r2SCAN gives Mg5AgIn2Ga2 (P4/mbm) a formation energy of -0.09 eV per atom. r2SCAN predicts that K3AcNb2O8 (P-3m1, No. 164) has a formation energy of -2.78 eV per atom. r2SCAN gives barium monogermanide (BaGe) (I41/amd, No. 141) a reflectance (450 nm) of 47 %, a reflectance (550 nm) of 39 %, a reflectance (633 nm) of 42 % and a reflectance (650 nm) of 43 %. r2SCAN predicts that Ti5MoIr4 (P4/mmm, No. 123) has a mean Bader charge (Ti) of 1.46 e, a mean Bader charge (Mo) of -0.98 e and a mean Bader charge (Ir) of -1.58 e. r2SCAN predicts that double perovskite tricalcium tellurate has a field gradient Vzz (Te) of -1.34 ×10²¹ V/m² and a field gradient's asymmetry (Te) of 0.65. r²SCAN-L gives TiSnSSe3 (Cm, No. 8) (+2% biaxial strain parallel to (100), zero out-of-plane strain) a density of states within about 0.2 eV of the Fermi level of 0.267 states/eV per atom. HSE06 with r²SCAN's spin-orbit shift predicts that indium oxybromide/hafnium disulfide bilayer has a computed lower sheet's gap of 2.01 eV and a computed upper sheet's gap of 3.65 eV. r2SCAN predicts that BaRh12Si6 (R-3m, No. 166) has an elastic constant (C11) of 272 GPa, an elastic constant (C12) of 125 GPa, an elastic constant (C13) of 100 GPa, an elastic constant (C33) of 281 GPa, an elastic constant (C44) of 56.1 GPa and an elastic constant (C14) of -22.6 GPa. r²SCAN+rVV10 predicts that C11H16NO5P (P21, No. 4) has a distance to the next valence band of 0.36 eV. HSE06 predicts that Na8CmSi6O18 (R-3m, No. 166) has a computed least direct gap of 1.41 eV. PBEsol predicts that RaMnTeO6 (P312, No. 149) (under an applied pressure of 2 GPa) has a volume of 14.7 Å³ per atom. r2SCAN gives SrHfSiO5 (C2/c, No. 15) an energy above hull of 8 meV/atom, a cohesive energy of 6.84 eV/atom, a density of 5.81 g/cm³ and a formation energy with spin-orbit coupling of -3.460 eV/atom. r2SCAN gives Na3AgF7 (Cm, No. 8) a Neel temperature of 10 K, a mean field temperature of 15 K, a Curie Weiss temperature of -12 K, a magnon bandwidth of 8.9 meV, a fastest magnon speed of 4.5 km/s and a slowest magnon speed of 1.7 km/s. SevenNet-l3i5 (machine-learned potential) predicts that Al3PBi2 (P3m1, No. 156) (remark: without LO-TO splitting) has a highest zone-center phonon of 351 cm⁻¹. r²SCAN with HSE06's shift predicts that amorphous Se-Te-Ge-S (22 at.% Te, 18 at.% Ge and 11 at.% S, balance Se) (remark: a learned potential made the glass; this method failed a lab check: Tauc gap, between like materials) has a computed Tauc gap of 1.224 eV. r²SCAN+rVV10 predicts that amorphous Te-S-Si-As (35 at.% S, 10 at.% Si and 5 at.% As, balance Te) (remark: a learned potential made the glass; the alloy has partly unmixed) has a density of 4.24 g/cm³. r²SCAN+U+rVV10 gives KFeH4P4O14 (P-1, No. 2) a rms displacement along one axis at 0 K (K) of 0.064 Å, a rms displacement along one axis at 0 K (Fe) of 0.041 Å, a rms displacement along one axis at 0 K (H) of 0.126 Å, a rms displacement along one axis at 0 K (P) of 0.043 Å and a rms displacement along one axis at 0 K (O) of 0.062 Å. r²SCAN+U predicts that Na9FeMo6O24 (R-3, No. 148) has a site moments (Fe) of 4.03 μB. r2SCAN gives cubic barium bismuth oxide(211) surface (Fm-3m, No. 225) (terminated by a half-occupied layer of BaBiO, with 2 O beneath) a mean surface energy of 0.73 J/m² and a mean tensile surface stress averaged over directions of 1.1 N/m. r²SCAN+rVV10 predicts that bismuth metasilicate (100) [Cmc21] on top of K2HgO2 (001) [I4/mmm] has a work of separation of 0.46 J/m² and a shortest distance across of 2.64 Å. PET-OMat-S (machine-learned potential) gives substitutional Sn on the In site (Sn_In) in DyCu4In (F-43m, No. 216) (1 out of 4) a substitution energy of 0.18 eV. r²SCAN+SOC gives holes in geikielite (magnesium titanium trioxide) a highest power factor over relaxation time (300 K) of 33 ×10¹⁰ W/(m K² s), a highest power factor over relaxation time (600 K) of 39 ×10¹⁰ W/(m K² s) and a highest power factor over relaxation time (900 K) of 39 ×10¹⁰ W/(m K² s). r²SCAN+DMFT at 600 K with a fixed double counting gives Ta3NiB3 (Cmcm, No. 63) a magnetic ions' share of the states at the poorer edge of the gap by DMFT, taken as 0 if there is no gap or a wide band sets it of 0.00 %. HSE06 predicts that Cs3SO4Cl (P-43m, No. 215) has a volume of 28.8 Å³ per atom. HSE06+SOC gives Ga2SiTe (I-42d, No. 122) a undoped Seebeck coefficient (a, 900 K) of -161 μV/K and a undoped Seebeck coefficient (c, 900 K) of 5 μV/K. r2SCAN predicts that fluorite-type platinum dialuminide(331) surface has a surface energy of 1.49 J/m². r2SCAN gives Pd2PtAg (Cmmm) a nearest neighbours (Ag–Ag) of 2.77 Å, a nearest neighbours (Pd–Pd) of 2.77 Å and a nearest neighbours (Pt–Pt) of 2.77 Å. r2SCAN gives BaAg2VS4(010) surface (I222, No. 23) (slab thickness = 7.0 Å) a magnetic moment of 0.12 μB per atom. r²SCAN shifted to the HSE06 gap predicts that NaCa2EuF8 (I4/mmm) has a refractive index at long wavelengths of 1.43, an electronic permittivity of 2.05, a refractive index at 589 nm of 1.44, a birefringence at long wavelengths of 0.005, a birefringence at 589 nm of 0.005 and a Abbe number of 120. r2SCAN gives Rb2TlRhF6 (Fm-3m, No. 225) an energy above hull of 11 meV/atom, a cohesive energy of 3.80 eV/atom, a density of 5.23 g/cm³ and a formation energy with spin-orbit coupling of -2.356 eV/atom. r2SCAN predicts that the (001) surface of Mn4Al11 (P-1) has a work function of 4.32 eV. r²SCAN shifted to the HSE06 gap gives AgCd2PuO6 (R3, No. 146) a computed onset above band gap of 0.26 eV, an onset of direct absorption at 10 per μm of 2.05 eV, a direct absorption at 589 nm of 19 per μm and an efficiency of an ideal solar cell 0.5 μm thick by direct absorption of 20.3 %.